Computed values

Compound & Space group & Theory & Contrast of the reflectance between polarisations at 633 nm [points] & Mean ε2 of the transitions between bands from 800 to 2500 nm & Mean absorption of a small sphere in water from 700 to 1350 nm [μm² per μm³] & Mean absorption of a small sphere in water from 400 to 700 nm [μm² per μm³] \\
\hline
YSr$_2$O$_3$ & No. 71 & r2SCAN+rVV10 & 24 & 2.6 & 41.9 & 25.6 \\